Simulation summary

Q: What does HISS give for TaNb3Au2 (Amm2)?
A: The volume is 17.4 Å³ per atom.

Q: What does r2SCAN+U give for ScNi2GeO6 (P1)?
A: The mean Bader basin volume (Ni) is 8.2 Å³, the mean Bader basin volume (Sc) is 8.3 Å³, the mean Bader basin volume (Ge) is 6.2 Å³ and the mean Bader basin volume (O) is 11.4 Å³.

Q: What does r2SCAN give for Al7InN8(001) (Cm) (outermost layer Al2N, subsurface N, from the bulk band edges)?
A: The surface ionization energy is 6.27 eV.

Task: estimate the r2SCAN result for AlZnAuPd (F-43m).
Answer: reflectance (450 nm) 41 %, reflectance (550 nm) 49 %, reflectance (633 nm) 92 % and reflectance (650 nm) 93 %

Q: What does r2SCAN with HSE06 band edges give for Al on Ge's site in yavapaiite-type BaGe(PO4)2 (C2/m) (remark: further charges may be stable)?
A: The emission width at 300 K (electron capture at charge 0) is 0.94 eV.

Q: What does r2SCAN give for VMn6Al5 (Immm)?
A: The plasma frequency is 3.96 eV, the rms Fermi velocity is 3.90 ×10⁵ m/s, the resistivity times mean free path is 14.5 ×10⁻¹⁶ Ω m², the lowest plasma frequency is 3.46 eV, the highest plasma frequency is 4.22 eV and the resistivity times mean free path along best axis is 12.7 ×10⁻¹⁶ Ω m².

Q: What does r2SCAN give for InHg2Au2Pd11Sb2 (Cmmm)?
A: The shear modulus is 30 GPa and the Young's modulus is 84 GPa.

Q: What does r2SCAN give for Li2Cu2O9S2 (P4_2)?
A: The elastic constant (C11) is 66.2 GPa, the elastic constant (C12) is 11.8 GPa, the elastic constant (C13) is 24.0 GPa, the elastic constant (C33) is 145 GPa, the elastic constant (C44) is 17.5 GPa and the elastic constant (C66) is 30.9 GPa.

Q: What does AM05 give for CaSiAs2 (I-42d) (remark: doubtful: it includes the strain energy of another functional's geometry)?
A: The formation energy is -0.58 eV per atom.

Q: What does HSE06 give for magnesite (magnesium carbonate) (R-3c)?
A: The calculated band gap is 7.18 eV.

Task: estimate the r2SCAN+rVV10 result for SnIn4CaS8 (R3m).
Answer: mean Bader charge (Ca) 1.52 e, mean Bader charge (In) 1.41 e, mean Bader charge (Sn) 1.17 e and mean Bader charge (S) -1.04 e

Task: estimate the r2SCAN result for Pt3LaSi(110) (P4mm).
Answer: work function 3.79 eV

Q: What does r2SCAN give for I2O5 (iodine pentoxide) (P2_1/c)?
A: The electron mass within layers is 0.84 m_e, the electron density of states mass is 1.7 m_e, the effective density of conduction states at 300 K is 5.4e+19 per cm³, the distance to the next conduction band is 0.13 eV, the hole mass is 4.5 m_e and the hole mass within layers is 3.5 m_e.

Task: estimate the r2SCAN+rVV10 shifted to the HSE06 gap result for K3Se2S (P-62m).
Answer: calculated onset above band gap 2.52 eV, onset of direct absorption at 10 per μm 4.43 eV, direct absorption at 589 nm 0.00 per μm and efficiency of an ideal solar cell 0.5 μm thick by direct absorption 4.4 %

Q: What does HSE06 give for CaHgF5 (C2/c)?
A: The sizes of the largest moments within atomic spheres (Hg) is 0.37 μB and the sizes of the largest moments within atomic spheres (F) is 0.17 μB.

Task: estimate the r2SCAN result for BeCdSi2P4 (I-4).
Answer: field gradient Vzz (Be) 0.138 ×10²¹ V/m², field gradient's asymmetry (Be) 0.00, quadrupole coupling size (Be) 0.177 MHz, highest NQR line (Be) 0.088 MHz, field gradient Vzz (Cd) 0.64 ×10²¹ V/m² and field gradient's asymmetry (Cd) 0.00